First-principles data

r2SCAN+U gives monoclinic Mn5SiO12 [C2/m] a shear modulus of 135 GPa and an elastic modulus (E) of 345 GPa.

DFT-r2SCAN predicts that CaH2P4O12 [P21/c] has a shear modulus of 23.8 GPa, an elastic modulus (E) of 58.7 GPa, a Poisson's ratio of 0.23, a density of 2.43 g/cm3, an incompressibility K of 33.0 GPa and an A_U of 0.94.